Li2EuGeS4 in I-42m, tetragonal | r2SCAN meta-GGA | rigidity modulus 26.6 GPa | Young's modulus E 66.7 GPa | ν 0.25 | D_calc 3.70 g/cm^3 | B 44.4 GPa | elastic anisotropy (universal index) 0.27; vs measured: density = 3.694 g/cm³ (tetragonal, 173 K, calculated from X-ray cell)
WRu4Ga3 in R-3m | r2SCAN meta-GGA | rigidity modulus 108 GPa | Young's modulus E 284 GPa | ν 0.31 | D_calc 11.9 g/cm^3 | B 252 GPa | elastic anisotropy (universal index) 0.01
K4Al3Si3O12Cl in P-43n, cubic | r2SCAN meta-GGA | rigidity modulus 36 GPa | Young's modulus E 93 GPa
copper mercury indium telluride (CuHgInTe3) in Cm, monoclinic | r2SCAN meta-GGA | rigidity modulus 18 GPa | Young's modulus E 49 GPa
ScHf2Ga3 in Imm2 | r2SCAN meta-GGA | rigidity modulus 69 GPa | Young's modulus E 173 GPa
barium bismuth fluoride (Ba5Bi3F) in I4/mcm, tetragonal | r²SCAN+rVV10 | rigidity modulus 18.3 GPa | Young's modulus E 45.1 GPa | ν 0.23 | D_calc 6.27 g/cm^3 | B 27.9 GPa | elastic anisotropy (universal index) 0.25
AgAlSe2 in P-4m2 | r²SCAN+rVV10 | rigidity modulus 16.7 GPa | Young's modulus E 45.9 GPa | ν 0.38 | D_calc 5.01 g/cm^3 | B 62.4 GPa | elastic anisotropy (universal index) 1.2; vs measured: AgAlSe2 (chalcopyrite, I-42d): density = 5.07 g/cm³ (X-ray)
Y-Pd-Ga compound Y4Pd3Ga in Pmm2, orthorhombic | r2SCAN meta-GGA | rigidity modulus 26.5 GPa | Young's modulus E 72.0 GPa | ν 0.36 | D_calc 6.81 g/cm^3 | B 82.8 GPa | elastic anisotropy (universal index) 0.75
lanthanum molybdenum oxide (La7Mo7O30) in R3, rhombohedral | r²SCAN+U | rigidity modulus 50 GPa | Young's modulus E 129 GPa
In4C4PH12F13 in R3m, rhombohedral | r2SCAN meta-GGA | rigidity modulus 24 GPa | Young's modulus E 63 GPa
Fe-Pd compound FePd in Pmma, orthorhombic | r2SCAN meta-GGA | rigidity modulus 50.8 GPa | Young's modulus E 139 GPa | ν 0.37 | D_calc 9.77 g/cm^3 | B 172 GPa | elastic anisotropy (universal index) 1.6
ordered MgTe0.75Se0.25 in Pmn2_1, orthorhombic | r2SCAN meta-GGA | rigidity modulus 14 GPa | Young's modulus E 38 GPa
erbium palladium antimonide (Er3Pd8Sb4) in Fm-3m, cubic | r2SCAN meta-GGA | rigidity modulus 32.8 GPa | Young's modulus E 90.7 GPa | ν 0.38 | D_calc 10.8 g/cm^3 | B 129 GPa | elastic anisotropy (universal index) 0.02
barium vanadium oxide (Ba2V2O7) in P-1, triclinic | r2SCAN meta-GGA | rigidity modulus 21.4 GPa | Young's modulus E 55.7 GPa | ν 0.30 | D_calc 4.50 g/cm^3 | B 44.4 GPa | elastic anisotropy (universal index) 2.1
La3SiBr3 in I4_132, cubic | r²SCAN+rVV10 | rigidity modulus 19.4 GPa | Young's modulus E 49.1 GPa | ν 0.27 | D_calc 5.05 g/cm^3 | B 35.3 GPa | elastic anisotropy (universal index) 3.0
Ca-Ni-Zn compound Ca2NiZn2 in C2/m, monoclinic | r2SCAN meta-GGA | rigidity modulus 18.1 GPa | Young's modulus E 47.9 GPa | ν 0.32 | D_calc 4.13 g/cm^3 | B 44.9 GPa | elastic anisotropy (universal index) 0.63